First-principles data

monoclinic LaY₂GaO₆ (space group Cc, no. 9) / r2SCAN / unit cell volume (40 atoms) 563.2 Å³
cubic LiCeMgHg (space group F4̄3m, no. 216) / r2SCAN / unit cell volume (Z = 4) 386.7 Å³
tetragonal BaCdBiF (space group P4/nmm, no. 129) / r2SCAN / unit cell volume 215.7 Å³ / number of atoms in the cell 8
B4Al2PSb5 (space group P3m1) / r2SCAN / unit cell volume (Z = 1) 243.4 Å³
perovskite BaZrS3 (space group Pnma) / r2SCAN / unit cell volume (Z = 4) 503.0 Å³
Ca2VAsO7 (space group Cm) / r2SCAN / unit cell volume (22 atoms) 320.3 Å³
orthorhombic rhenium(IV) bromide (space group Cmmm, no. 65) / r²SCAN+rVV10 / unit cell volume (10 atoms) 280.8 Å³
cubic CuZr (space group Pm3̄m, no. 221) / EAM (force field) / unit cell volume 32.47 Å³ / number of atoms in the cell 2 / volume per atom 16.23 Å³
Zn2PbBi (space group Pm) / PBE / unit cell volume 97.77 Å³ / number of formula units Z 1
In4As3Sb (space group Pmm2) / HSE06 / unit cell volume 240.4 Å³ / number of atoms in the cell 8
rhombohedral Sr₂SSe (space group R3m, no. 160) / PBEsol / unit cell volume (hexagonal axes) 339.7 Å³ / number of formula units Z 3 / volume per atom 28.30 Å³
BN (space group P-6m2) / GFN1-xTB (tight binding) / unit cell volume (Z = 2) 37.01 Å³
tetragonal Ta₄WRu₃ (space group P4/mmm, no. 123) / PET-MAD-S 1.6 (machine-learned potential) / unit cell volume 128.3 Å³ / number of formula units Z 1
monoclinic Ga₂Ti₂O₇ (space group P2₁/c, no. 14) / r2SCAN / unit cell volume (Z = 2) 275.7 Å³
cubic Na₃CuI₄ (space group P4̄3m, no. 215) / r2SCAN / unit cell volume (Z = 1) 314.9 Å³
rhombohedral TaWCN (space group R3m, no. 160) / SevenNet-0 (machine-learned potential) / unit cell volume (hexagonal axes) 132.3 Å³ / number of formula units Z 3